Calculated properties

Zr2Ta2CN (P2/m) was studied in r2SCAN+D3(BJ), where its lowest optical phonon at the zone centre (negative if imaginary) equals 90.73 cm⁻¹.